First-principles data

At the r2SCAN+D4 level, GeNCl [Pmmn] shows a magnetic moment of 0.00 μB per formula unit.
At the SCAN level, BaMn₂Sb₂ [I4/mmm] (remark: in its own antiferromagnetic order) shows a magnetic moment of 0.00 μB per formula unit.
According to r²SCAN, Pa₂CoB₁₀ [Pbam] has a magnetic moment of 0.00 μB per formula unit.
At the r2SCAN+rVV10 level, stannite Ag₂ZnSiSe₄ shows a magnetic moment of 0.00 μB per formula unit.
At the r²SCAN level, ScTa₃N₄ [P3̄m1] shows a magnetic moment of 0.00 μB per formula unit.
According to r²SCAN, Co₂Fe₄TeSe₅ [Pm] has a magnetic moment of 0.00 μB per formula unit.
At the LDA level, Co₄Ga₃Ge [P4/mmm] shows a magnetic moment of 1.14 μB per formula unit.
At the r²SCAN level, Tc₂Pd₄N [R3̄m] shows a magnetic moment of 0.00 μB per formula unit.
According to r2SCAN+U, RbCaTiF₆ [Imma] has a magnetic moment of 1.00 μB per formula unit.
According to r²SCAN, YPdGa [Pnma] has a magnetic moment of 0.00 μB per formula unit.
At the RPBE level, SrMn2SbBi [P3m1] shows a magnetic moment of 0.01 μB per formula unit.
According to r2SCAN+rVV10, Cs₃AgTe [Pnma] has a magnetic moment of 0.00 μB per formula unit.
According to r²SCAN, TbRh₂Sn [I4/mmm] (remark: 4f moments left out) has a magnetic moment of 0.00 μB per formula unit.
At the r2SCAN+rVV10 level, NbOBr₃ [P4̄2₁m] shows a magnetic moment of 0.00 μB per formula unit.
According to PBE, Sr₂La₃Sb₃ [P6₃/mcm] has a magnetic moment of 0.00 μB per formula unit.
According to r²SCAN, AgCrO4 [P21/c] has a magnetic moment of 0.00 μB per formula unit.
According to PBEsol, Ta₃Ag [C2/m] has a magnetic moment of 0.00 μB per formula unit.
At the r2SCAN+U level, SrCuF₄ [I4/mcm] shows a magnetic moment of 0.00 μB per formula unit.
At the BEEF-vdW level, BaScRhO₆ [P3̄1c] (remark: another spin order may be lower) shows a magnetic moment of 2.00 μB per formula unit.
According to PBE, BaPbVI₆ [R3] has a magnetic moment of 3.00 μB per formula unit.
At the r2SCAN-L level, TaMnIrNi [Pmmm] (remark: another spin order may be lower) shows a magnetic moment of 2.67 μB per formula unit.
According to r²SCAN, Zr2Au3 [P4/nmm] (remark: the magnetic order is undecided) has a magnetic moment of 0.2 μB per formula unit.
At the HSE03 level, CoCu2Ni [C2/m] (remark: another spin order may be lower) shows a magnetic moment of 2.89 μB per formula unit.
At the r²SCAN level, BaCu2GeP3 [P42/mmc] shows a magnetic moment of 0.00 μB per formula unit.
According to r²SCAN, Ta₂Cr₂C₃ [C2/m] has a magnetic moment of 0.00 μB per formula unit.
At the r2SCAN+rVV10 level, AgGa₃ [Pmm2] shows a magnetic moment of 0.00 μB per formula unit.
According to r²SCAN, orthorhombic perovskite CaCrO₃ has a magnetic moment of 0.00 μB per formula unit.
According to r2SCAN+rVV10, CsKPb₂Cl₆ [Amm2] has a magnetic moment of 0.00 μB per formula unit.
At the PBE+U level, Li₄CrVO₆ [C2/c] (remark: another spin order may be lower) shows a magnetic moment of 3.0 μB per formula unit.
At the r²SCAN level, RbNaBeI₄ [Pnma] shows a magnetic moment of 0.00 μB per formula unit.
At the r2SCAN+U level, Na₆BaTi₈O₂₀ [R3̄] shows a magnetic moment of 0.00 μB per formula unit.
At the HSE06 level, RbFeO₆I [P312] shows a magnetic moment of 2.00 μB per formula unit.